First-principles data

## monoclinic SrIrO3 (space group C2/c, No. 15)
r2SCAN results
wavelength of the reflectance dip: 590 nm
reflectivity at the bottom of the spectral dip: 10 %

## rhombohedral Li2Au4AlSn (space group R-3m, No. 166)
r2SCAN results
wavelength of the reflectance dip: 670 nm
reflectivity at the bottom of the spectral dip: 67 %

## Ca6MgZn5 (space group Cmmm)
r2SCAN results
wavelength of the reflectance dip: 690 nm
reflectivity at the bottom of the spectral dip: 48 %

## orthorhombic Ba4RhGa3 (space group Pmm2, No. 25)
r2SCAN results
wavelength of the reflectance dip: 480 nm
reflectivity at the bottom of the spectral dip: 46 %

## RhGaAl (space group I4mm)
r2SCAN results
wavelength of the reflectance dip: 660 nm
reflectivity at the bottom of the spectral dip: 39 %

## monoclinic Y5Se5S2 (space group C2/m, No. 12)
r2SCAN+rVV10 results
wavelength of the reflectance dip: 720 nm
reflectivity at the bottom of the spectral dip: 14 %

## orthorhombic Ba2Au3Sn (space group Imm2, No. 44)
r2SCAN results
wavelength of the reflectance dip: 570 nm
reflectivity at the bottom of the spectral dip: 44 %

## tetragonal Ba2Pd4PtBi3 (space group P-4m2, No. 115)
r2SCAN+rVV10 results
wavelength of the reflectance dip: 440 nm
reflectivity at the bottom of the spectral dip: 33 %

## tetragonal Sc2Mg2Ag3Zn (space group P-4m2, No. 115)
r2SCAN results
wavelength of the reflectance dip: 460 nm
reflectivity at the bottom of the spectral dip: 40 %

## cubic Rh2Si (space group Fm-3m, No. 225)
r2SCAN results
wavelength of the reflectance dip: 520 nm
reflectivity at the bottom of the spectral dip: 52 %

## monoclinic RuRhSi2 (space group Cm, No. 8)
r2SCAN results
wavelength of the reflectance dip: 620 nm
reflectivity at the bottom of the spectral dip: 42 %

## monoclinic CaLa2ScBi4 (space group P2/m, No. 10)
r2SCAN+rVV10 results
wavelength of the reflectance dip: 600 nm
reflectivity at the bottom of the spectral dip: 31 %

## La6SbSe5 (space group C2/m)
r2SCAN+rVV10 results
wavelength of the reflectance dip: 620 nm
reflectivity at the bottom of the spectral dip: 13 %

## rhombohedral Sc4Pt2AuZn (space group R-3m, No. 166)
r2SCAN results
wavelength of the reflectance dip: 460 nm
reflectivity at the bottom of the spectral dip: 24 %

## tetragonal Sr2Pt4ZnSi3 (space group P-4m2, No. 115)
r2SCAN results
wavelength of the reflectance dip: 520 nm
reflectivity at the bottom of the spectral dip: 51 %

## orthorhombic BaPt3GeSi (space group Cmcm, No. 63)
r2SCAN results
wavelength of the reflectance dip: 520 nm
reflectivity at the bottom of the spectral dip: 38 %

## V2Ni (space group Fmmm)
r2SCAN results
wavelength of the reflectance dip: 460 nm
reflectivity at the bottom of the spectral dip: 53 %

## cubic SrLaIn4 (space group F-43m, No. 216)
r2SCAN results
wavelength of the reflectance dip: 580 nm
reflectivity at the bottom of the spectral dip: 52 %

## cubic GdRuGa3 (space group Pm-3m, No. 221)
r2SCAN results
wavelength of the reflectance dip: 400 nm
reflectivity at the bottom of the spectral dip: 42 %

## monoclinic Y5Se6 (space group C2/m, No. 12)
r2SCAN+rVV10 results
wavelength of the reflectance dip: 570 nm
reflectivity at the bottom of the spectral dip: 4 %

## hexagonal Hf4GaSnN2 (space group P-6m2, No. 187)
r2SCAN results
wavelength of the reflectance dip: 600 nm
reflectivity at the bottom of the spectral dip: 50 %